Simulation summary

Calculations on O3Rb3SV (R3c, #161) with r2SCAN+rVV10 yield an energy of formation of -2.17 eV per atom. Calculations on Nb4B2SnTe (P-6m2) (+1.2% uniaxial strain along [11-20]) with PBEsol (remark: without LO-TO splitting) yield a top optical phonon of 637 cm⁻¹.